{"compound": "Cu3TaTe4", "space_group": "P-43m", "system": "temperature: 300, bands: hse06, carriers: electrons, doping: 19", "method": "phonons at Γ and the response to a field (r²SCAN+rVV10)", "ε_s (AMSET input)": 9.2, "polar phonon effective energy ħω_eff [meV]": 17}
{"compound": "Sr2Zn5Ge3", "space_group": "Ibam", "method": "r2SCAN meta-GGA", "mean net atomic charge of Sr from Bader analysis [e]": 1.38, "mean net atomic charge of Zn from Bader analysis [e]": -0.04, "mean net atomic charge of Ge from Bader analysis [e]": -0.85}
{"compound": "Mg5GeBr12", "space_group": "C2/m", "method": "r²SCAN+rVV10 shifted to the HSE06 gap", "long-wavelength limit of the optical refractive index n_∞": 1.95, "clamped-ion dielectric permittivity ε(∞)": 3.79, "589 nm refractive index": 2.00, "long-wavelength birefringence": 0.046, "birefringence value (Δn) at λ = 589 nm": 0.052, "Abbe number": 24}
{"compound": "CoNi3Rh3", "space_group": "P63/m", "method": "r2SCAN meta-GGA", "cobalt 3d occupation number per atom": 7.6, "normalized first moment of the occupied Co 3d projected density of states about E_F [eV]": -2.86, "nickel 3d occupation number per atom": 8.7, "normalized first moment of the occupied Ni 3d projected density of states about E_F [eV]": -2.35, "rhodium 4d occupation number per atom": 8.3, "normalized first moment of the occupied Rh 4d projected density of states about E_F [eV]": -3.06}
{"compound": "Sm2Ti2O5S2", "space_group": "I4/mmm", "method": "r2SCAN meta-GGA", "second-order elastic constant C11 [GPa]": 262, "second-order elastic constant C12 [GPa]": 92.5, "second-order elastic constant C13 [GPa]": 99.3, "second-order elastic constant C33 [GPa]": 176, "second-order elastic constant C44 [GPa]": 49.0, "second-order elastic constant C66 [GPa]": 116}
{"compound": "Ti3NS3", "space_group": "P21/m", "method": "r2SCAN meta-GGA", "plasma energy ħω_p [eV]": 2.27, "rms Fermi velocity ⟨v_F²⟩^(1/2) [×10⁵ m/s]": 2.59, "ρ_0λ product [×10⁻¹⁶ Ω m²]": 26.5, "lowest Drude plasma frequency [eV]": 0.76, "Drude plasma energy (maximum over directions) [eV]": 3.52, "resistivity × MFP along the best axis [×10⁻¹⁶ Ω m²]": 12.4}
{"compound": "Mg6Pd5As", "space_group": "Immm", "method": "r2SCAN meta-GGA", "second-order elastic constant C44 [GPa]": 54.4, "second-order elastic constant C55 [GPa]": 22.9, "second-order elastic constant C66 [GPa]": 61.2}
{"compound": "bixbyite Dy2O3", "method": "r²SCAN+D3", "remark": "4f levels left out", "calculated E_g^dir [eV]": 4.55, "experimental value": "band gap = 5.0 eV"}
{"compound": "AlHf4N3", "space_group": "P63/mmc", "method": "r2SCAN meta-GGA", "second-order elastic constant C11 [GPa]": 381, "second-order elastic constant C12 [GPa]": 122, "second-order elastic constant C13 [GPa]": 128, "second-order elastic constant C33 [GPa]": 331, "second-order elastic constant C44 [GPa]": 158}
{"compound": "Y2Pt3ZnSi4", "space_group": "P-4m2", "method": "r2SCAN meta-GGA", "average QTAIM atomic volume of Y [Å^3]": 14.9, "average QTAIM atomic volume of Pt [Å^3]": 25.1, "average QTAIM atomic volume of Zn [Å^3]": 13.7, "average QTAIM atomic volume of Si [Å^3]": 13.0}
{"compound": "MgCoGe", "space_group": "P4/nmm", "method": "r2SCAN meta-GGA", "bulk elastic modulus [GPa]": 88}
{"compound": "Cd4BeS5", "space_group": "I-4", "system": "interstitial Cd", "method": "HSE06 hybrid DFT", "remark": "further charges may be stable", "transition level ε(2+/+) measured from the VBM [eV]": 2.18, "transition level ε(2+/+) measured down from the CBM [eV]": 0.41, "transition level ε(+/0) measured from the VBM [eV]": 2.35, "transition level ε(+/0) measured down from the CBM [eV]": 0.24}